Simulation summary

| Crystal | Space group | System | Theory | Result |
|---|---|---|---|---|
| Cu2In2Te3S | C2 | at 300 K | r2SCAN+rVV10 | lattice thermal conductivity (a) 5.8 W/(m K); lattice thermal conductivity (b) 5.4 W/(m K); lattice thermal conductivity (c) 5.7 W/(m K) |
| Rb2Te2 | P-62m | - | r2SCAN+rVV10 | electron density of states mass 1.0 m_e; effective density of conduction states at 300 K 2.6e+19 per cm³; distance to the next conduction band 0.05 eV; hole mass 1.5 m_e; hole density of states mass 2.8 m_e; effective density of valence states at 300 K 1.2e+20 per cm³ |